Calculated properties

vdW-DF-cx run on L21 Mn2VAl finished: conventional cell volume = 190.6 Å³, number of formula units Z = 4
DFT (r2SCAN) run on SnGe2O6 in C2 finished: cell volume V (Z = 2) = 264.5 Å³, volume per atom = 14.69 Å³
DFT (PBEsol) run on RhSi2 in Fm-3m finished: unit cell volume (12 atoms) = 179.1 Å³
DFT (r2SCAN) run on Zr6GaGe in P-6m2 finished: cell volume (8 atoms) = 164.0 Å³, volume per atom = 20.50 Å³
GFN1-xTB (tight binding) run on ordered Sn0.5Ge0.5 in Cm finished: cell volume (16 atoms) = 328.3 Å³
DFT (PBEsol) run on Cs4AuIBrCl in P2/m finished: cell volume V = 375.1 Å³, number of formula units Z = 1
PET-MAD-S 1.6 (machine-learned potential) run on AuPb4 in Ccce finished: unit cell volume = 591.5 Å³, number of atoms in the cell = 20
vdW-DF-cx run on W2IrCuAl2 in F222 finished: unit cell volume = 360.5 Å³, number of formula units Z = 4, volume per atom = 15.02 Å³
DFT (PBEsol) run on Sc3Al2N5 in Immm finished: volume of the conventional unit cell = 201.4 Å³, number of formula units Z = 2
DFT (r2SCAN) run on HfPtAl5 in P4/mmm finished: volume of the unit cell = 119.1 Å³, number of atoms in the cell = 7
r2SCAN+SOC run on BaRh3Sn2 in P6/mmm finished: unit-cell volume = 126.7 Å³, number of formula units Z = 1
GFN1-xTB (tight binding) run on SnSi3 in C2/m finished: volume of the conventional unit cell = 383.5 Å³, number of formula units Z = 4
optB86b-vdW run on ScInS3 in R3m finished: cell volume V (hexagonal axes) = 348.0 Å³, number of formula units Z = 3, volume per atom = 23.20 Å³
DFT (r2SCAN) run on HfGeBr3Cl3 in R3 finished: unit cell volume (hexagonal axes) = 715.4 Å³, number of atoms in the cell = 24, volume per atom = 29.81 Å³
DFT (r2SCAN) run on CuIn5S4Se4 in Cmm2 finished: volume of the unit cell = 743.3 Å³, number of formula units Z = 2
DFT (r2SCAN) run on ScZr2Rh4Zn in R-3m finished: unit cell volume (hexagonal axes) = 391.4 Å³, number of formula units Z = 3